| Crystal | Space group | Functional | Result |
|---|---|---|---|
| SrPtSiGe2 | Fmm2 | HSEsol | conventional cell volume (20 atoms) 384.7 Å³ |
| tetragonal AlHf₂NbO₈ | I4̄m2 | GGA-PBEsol | cell volume V (24 atoms) 288.8 Å³ |